Computed values

At the r2SCAN level, Ag$_2$MgSr$_8$ (C2/m, monoclinic) shows an average Bader charge of Sr of 0.91 e, an average Bader charge of Mg of -2.39 e and an average Bader charge of Ag of -2.44 e.